formula, space group, functional, result
MgHg2Te3, Cc, HSE06 hybrid DFT, cell volume 835.2 Å³; number of atoms in the cell 24
Ga3AlSb4, Cm, r2SCAN meta-GGA, unit cell volume (16 atoms) 469.0 Å³
PbHf2SiO8, P3m1, GGA-PBEsol, volume of the unit cell (12 atoms) 323.4 Å³; volume per atom 26.95 Å³
Fr2SbIBr4, I4mm, LDA+SOC, unit cell volume 628.4 Å³; number of atoms in the cell 16
Al3InBr12, C2, HSE06+D3, volume of the conventional unit cell 939.4 Å³; number of formula units Z 2; volume per atom 29.36 Å³
SrCa7N4H4, R3m, HSE06 hybrid DFT, "volume of the unit cell (hexagonal axes, 48 atoms) 789.0 Å³"
Ta3CN2, Amm2, GGA-PBEsol, conventional cell volume 137.8 Å³; number of formula units Z 2
NaSbF6, Fm-3m, GGA-PBEsol, volume of the unit cell 598.5 Å³; number of formula units Z 4
KNbS2, P6_3/mmc, r2SCAN meta-GGA, conventional cell volume (Z = 2) 161.4 Å³
Cs2HgBr4, P2_1/c, r2SCAN meta-GGA, unit cell volume 1161 Å³; number of atoms in the cell 28
In5GaP6, P31m, r2SCAN meta-GGA, unit cell volume (12 atoms) 297.1 Å³
C11H23N3OS2, P-1, r2SCAN+rVV10, unit cell volume 662.4 Å³; number of atoms in the cell 80
Cs3FeI2Br3F, Pc, r2SCAN+U, unit cell volume 798.8 Å³; number of formula units Z 2
LaGa2Al2, Fmmm, rev-vdW-DF2, volume of the unit cell 405.5 Å³; number of formula units Z 4
Mg2Pb3Se3S2, Imm2, GGA-PBEsol, unit-cell volume 486.4 Å³; number of formula units Z 2
Mg3ZnS4, P-43m, GGA-PBEsol, unit cell volume 173.4 Å³; number of atoms in the cell 8